First-principles data

Hole transport in B3 Li1 S6 Sr1 [Cc] was studied in HSE06+SOC, where its thermoelectric power (TEP) at 900 K with doping of 1e+18 per cubic centimetre equals 763 uV/K, its thermoelectric power (TEP) at 900 K with doping of 1e+19 per cubic centimetre equals 564 uV/K, its thermoelectric power (TEP) at 900 K with doping of 1e+20 per cubic centimetre equals 366 uV/K and its thermoelectric power (TEP) at 900 K with doping of 1e+21 per cubic centimetre equals 169 uV/K.
Within DFT-r2SCAN, Sc2(SeO3)(SeO4)(TeO3) [P21/c] is found to have a Se rms displacement from equilibrium along a, ⟨u_a²⟩^(1/2), at 298 K of 0.085 angstrom, a √⟨u_b²⟩ of Se at 298 K of 0.092 angstrom, a 298 K rms displacement ⟨u_c²⟩^(1/2) of selenium atoms of 0.095 angstrom, an O rms displacement from equilibrium along a, ⟨u_a²⟩^(1/2), at 298 K of 0.110 angstrom, a √⟨u_b²⟩ of O at 298 K of 0.121 angstrom and a 298 K rms displacement ⟨u_c²⟩^(1/2) of oxygen atoms of 0.131 angstrom.
The (110) face of barium titanium sulfide Ba3TiS5 [I4/mcm] (terminated by Ba2S2 over Ba, from the bulk band edges) was studied in DFT-HSE06, where its surface electron affinity equals 2.8 eV.
the bismuth indium telluride Bi2InTe3 [R-3m] was studied in r²SCAN+rVV10, where its density equals 7.17 g/cm³, its E_hull (compound itself excluded from the hull) equals 10 meV atom⁻¹, its E_coh equals 2.83 eV/atom and its DOS at the Fermi level equals 0.03 per eV per atom.
Ba2 Se5 Te1 [Cm] was studied in r²SCAN+rVV10 and r²SCAN, where its largest squared electromechanical coupling factor for thickness-shear vibration equals 0.4 %, its maximum e31,f of a clamped film equals 0.19 C/m2 and its highest piezoelectric harvester figure of merit equals 0.19 GPa.
Within rSCAN, the strontium platinum oxide SrPt2O6 [P-31m] (remark: doubtful: it includes the strain energy of another functional's geometry) is found to have a formation energy from the elements of -1.2 eV/atom.
orthorhombic Y4C5(010) deposited on orthorhombic Ca2Si(001) was studied in r²SCAN+rVV10, where its closest atomic contact across the interface equals 1.86 angstrom and its interfacial dipole equals 0.149 eV.
TaNb2W intermetallic [P4/mmm] was studied in DFT-r2SCAN, where its (ρλ)_max (worst transport axis) equals 5.14 ×10⁻¹⁶ Ω m².